First-principles data

In3AlP4 (Cm) / r²SCAN / unit cell volume: 388.4 Å³ / number of formula units Z: 2
CrB-type ScSi (Cmcm) / LDA / unit cell volume: 137.1 Å³ / number of atoms in the cell: 8
ScC3N5 (P1) / r2SCAN+rVV10 / unit cell volume (72 atoms): 1061 Å³
Cs3GaF6 (I4/mmm) / SevenNet-l3i5+D3(BJ) (machine-learned potential) / unit cell volume: 434.2 Å³ / number of formula units Z: 2 / volume per atom: 21.71 Å³